Simulation summary

LiBaBiCl6 in P312
functional: HSE06
theoretical energy gap: 4.91 eV

Ni3In in Pm-3m, -2.4% uniaxial strain along [001]
functional: r2SCAN
theoretical density: 9.594 g/cm³
average nearest-neighbor distance ⟨d_NN⟩: 2.597 Å
shortest In–neighbor distance in the first coordination shell: 2.597 Å
maximum distance from In to its first-shell neighbors: 2.641 Å
mean transverse strain ε_trans: 0.967 %

InSiTe in R-3m, arsenic on the tellurium site (As_Te), in the growth that favours it most
functional: r²SCAN+rVV10 with HSE06 band edges
E_f(q = 0, E_F = E_VBM): 0.90 eV
E_f(q = -1, E_F = E_VBM): 0.93 eV

L12 Ni3Sn
functional: r2SCAN
temperature coefficient of resistivity at 300 K: 0.36 % per K
77 K resistivity: 5.7 μΩ-cm
8 nm wire resistivity at 300 K along the best of three axes: 78 μΩ-cm
current-weighted electron mean free path at 300 K: 16 nm
Drude relaxation time at 300 K: 47 fs
κ_el at 300 K from the Wiedemann–Franz relation: 20 W m⁻¹ K⁻¹

PdSnGe in P2_1/m
functional: r2SCAN
magnetization M: 0.00 μ_B/atom

Ge4I5Br3 in Cm
functional: r²SCAN+rVV10
ΔH_f: -0.64 eV atom⁻¹

NaYO2 in P63/mmc, at 10 GPa
functional: PBEsol
G_Hill: 60.57 GPa
polycrystalline Young's modulus (Hill): 157.5 GPa
C11: 285.8 GPa
C12: 92.31 GPa
C13: 63.46 GPa

La3CuO6 in P2/m, (110) surface
functional: r²SCAN+U+rVV10
surface ionization energy: 5.46 eV

RaCaAs2 in P-6m2
functional: r²SCAN+rVV10
D(E_F) with spin-orbit interaction: 0.019 per eV per atom

OsAs2(010)/trigonal SiO2(10-10) heterojunction
functional: r²SCAN+rVV10 with HSE06 band edges
valence band offset E_v(OsAs2) − E_v(SiO2): 3.30 eV
conduction band offset E_c(OsAs2) − E_c(SiO2): -3.31 eV

Nb4O5 in P4_2/nmc
functional: r2SCAN
density of states effective mass for electrons: 4.5 m₀
effective DOS N_c (T = 300 K): 2.4e+20 per cm³
energy separation to the next conduction band of the same spin: 0.00 eV
hole eff. mass: 2.1 m₀
hole density-of-states effective mass: 3.2 m₀
effective density of states for holes at T = 300 K: 1.4e+20 per cm³

Ti5AgSn3 in P6_3/mcm
functional: r2SCAN
ω_p: 2.40 eV
root mean square (RMS) electron velocity on the Fermi surface: 2.56 ×10⁵ m/s
ρ·λ: 23.6 ×10⁻¹⁶ Ω m²
ω_p,min: 1.62 eV
maximum plasma energy ħω_p: 3.46 eV
ρ_0λ along the best axis: 11.9 ×10⁻¹⁶ Ω m²